Computed values

tetragonal Hg1 Th2 (No. 140); r²SCAN (remark: metallic, and in good metals electrons carry most of the heat); K/μ 2.77; longitudinal sound velocity 2.98 km/s; transverse elastic wave velocity vt 1.47 km/s; average elastic wave velocity vm 1.65 km/s; Debye temperature θD 159 K; minimal lattice thermal conductivity (k_min) 0.34 W/mK
orthorhombic Au2 Ca1 S4 Si1 (No. 31); PET-MAD-S 1.6 (machine-learned potential); bulk modulus K 28 GPa
Ti2RhPd9 (P4/mmm); r2SCAN + SOC; orbital moment per Rh atom (M ∥ a) 0.194 μ_B
monoclinic Cs2 Pa1 Rb1 S4 (No. 10); r2SCAN+rVV10; principal EFG component Vzz at the Rb site -6.63 ×10²¹ V/m²; rubidium electric field gradient (EFG) asymmetry parameter 0.70; absolute value of eQV_zz/h at the rubidium nucleus 21.4 MHz; max. NQR freq. (Rb) 11.5 MHz; principal EFG component Vzz at the Pa site 31.8 ×10²¹ V/m²; protactinium electric field gradient (EFG) asymmetry parameter 0.93